Compound & Symmetry & Case & Functional & Static dielectric constant κ \\
\hline
Na2Sr(CO3)2 & R3 & - & DFT (r2SCAN) & 7.0 \\
ScAlN2 & P3m1 & P = 20 GPa & DFT-PBE & 42.7 \\